Simulation summary

Crystal, Symmetry, Functional, Remark, Result
TaReSe4, P-6m2, PBE+D3(BJ), -, cell volume V 122.1 Å³; number of atoms in the cell 6
Mg2Au3Sb, P-3m1, HISS+SOC, -, cell volume V 115.1 Å³; number of formula units Z 1
La2HAsO, I-4m2, r2SCAN meta-GGA, -, cell volume V 194.6 Å³; number of atoms in the cell 10; volume per atom 19.46 Å³
hexagonal Laves phase CaMg2, -, optB86b-vdW, -, cell volume V (Z = 4) 332.8 Å³
W3Mo2Te6Cl6, P31m, r2SCAN+rVV10, -, cell volume V 426.2 Å³; number of formula units Z 1
Ru6CoNi3, P4mm, DFT (PBEsol), -, cell volume V (Z = 1) 122.1 Å³
MgPdO2(OH)2, Pm, HSE06+D3, -, cell volume V (Z = 1) 64.72 Å³
TlNiRu2O8, C2/m, r2SCAN+U, -, cell volume V 371.8 Å³; number of atoms in the cell 24
Sn2Ge2SSe7, Cm, rev-vdW-DF2, -, cell volume V (24 atoms) 582.2 Å³
TlYSe2, R-3m, r2SCAN+rVV10, -, "cell volume V (hexagonal axes, 12 atoms) 342.7 Å³"
LiH2AsO4, C2/m, r2SCAN+D4, -, cell volume V 133.8 Å³; number of atoms in the cell 16
Li2SnF6, R3, HSE06 hybrid DFT, -, cell volume V (hexagonal axes) 328.1 Å³; number of atoms in the cell 27; volume per atom 12.15 Å³
NiCuAl, P3m1, EAM (force field), doubtful: it relaxed to a cell whose proportions differ from the given one's by over 8%, cell volume V (3 atoms) 39.30 Å³; volume per atom 13.10 Å³
C4H7InO5, Cmcm, r2SCAN+rVV10, -, cell volume V (68 atoms) 690.9 Å³
MoRu3, Pmm2, MS-PBEl, -, cell volume V (Z = 1) 55.80 Å³
InGeTe3, P-31m, r2SCAN+rVV10, -, cell volume V (10 atoms) 319.0 Å³; volume per atom 31.90 Å³